compound & symmetry & case & method & result \\
\hline
A15 Ta3Au & Pm-3n & +1% uniaxial strain along [001] & MACE-MPA-0 (machine-learned potential) & strain energy per atom 1.242 meV atom⁻¹; uniaxial tensile stress (negative in compression) 2.259 GPa \\
ordered Zr₀.₅Hf₀.₅SeTe & P2/m & ε = +3% along [100], all other strain components zero & r2SCAN+rVV10 & strain energy per atom 2.336 meV atom⁻¹; uniaxial tensile stress (negative in compression) 0.811 GPa \\
MgAl2O4 spinel & Fd-3m & -1.5% biaxial strain in the (110) plane & r²SCAN & strain energy per atom 5.951 meV atom⁻¹; mean in-plane stress σ∥ (positive = tensile) -6.527 GPa \\
ordered Mg₀.₂₅Cd₀.₂₅Zn₀.₅O & R3m & (11-20) in-plane biaxial strain of +2% & GGA-PBEsol & strain energy per atom 6.165 meV atom⁻¹; mean in-plane stress σ∥ (positive = tensile) 4.018 GPa \\